DFT results

YGaSe3 in Pnma by MACE-MPA-0+D3(BJ) (machine-learned potential) => lowest optical phonon at the zone centre (negative if imaginary) -45.78 cm⁻¹
cobalt phosphosulfide (CoPS) in Pbca by r2SCAN meta-GGA => electron mass (along b) 1.1 m_e, electron mass (along c) 2.0 m_e, electron mass (along a) 3.7 m_e